Simulation summary

| compound | symmetry | functional | E_form [eV atom⁻¹] |
|---|---|---|---|
| KNaWF6 | P-31c, No. 163 | r2SCAN+U | -2.92 |
| Cu2AlBiO6 | R3, No. 146 | r²SCAN | -1.30 |